DFT results

1. Bi<sub>2</sub>F<sub>11</sub>Y (space group Ibam, no. 72): r2SCAN wavelength at the reflectance minimum 610 nm, reflectivity at the dip wavelength 3 %
2. Cu<sub>4</sub>GeLaP<sub>2</sub> (space group P4/nmm, no. 129): r2SCAN wavelength at the reflectance minimum 740 nm, reflectivity at the dip wavelength 42 %
3. Be<sub>22</sub>Mo (space group Fd-3m, no. 227): r2SCAN wavelength at the reflectance minimum 690 nm, reflectivity at the dip wavelength 54 %
4. Bi<sub>3</sub>Ca<sub>4</sub>F<sub>2</sub>Sr<sub>2</sub> (space group I4/mmm, no. 139): r2SCAN+rVV10 wavelength at the reflectance minimum 420 nm, reflectivity at the dip wavelength 32 %